First-principles data

Formula  Symmetry  Functional  Result
HfZrTi2Si2Ge2  Pm  r²SCAN  volume of the conventional unit cell 265.8 Å³; number of formula units Z 2; volume per atom 16.61 Å³
ScBi3As4  P3m1  r2SCAN+rVV10  volume of the conventional unit cell 1863 Å³; number of formula units Z 9; volume per atom 25.87 Å³
Be15FeO16  Cm  r²SCAN  volume of the conventional unit cell (Z = 2) 458.2 Å³; volume per atom 7.160 Å³
gallium arsenide  -  AM05  volume of the conventional unit cell (8 atoms) 182.2 Å³
HfZrZnGa  I-4m2  LDA  volume of the conventional unit cell 137.3 Å³; number of formula units Z 2
Ba3IrMn2O9  R3m  GGA-PBEsol  volume of the conventional unit cell (hexagonal axes) 585.4 Å³; number of atoms in the cell 45
VCoAs2  P-3m1  r²SCAN  volume of the conventional unit cell (4 atoms) 60.16 Å³
Hf4O  Fdd2  GGA-PBEsol  volume of the conventional unit cell (Z = 8) 712.9 Å³
AgPd4Sn  F-43m  SevenNet-l3i5 (machine-learned potential)  volume of the conventional unit cell 419.9 Å³; number of formula units Z 4; volume per atom 17.50 Å³
Al2Sc2Zr  I4/mmm  GGA-PBEsol  volume of the conventional unit cell (10 atoms) 199.7 Å³
WMo  Fd-3m  PET-MAD-S 1.6 (machine-learned potential)  volume of the conventional unit cell 253.5 Å³; number of formula units Z 8
MgZnS2  I-42d  HSE  volume of the conventional unit cell 341.4 Å³; number of formula units Z 4; volume per atom 21.34 Å³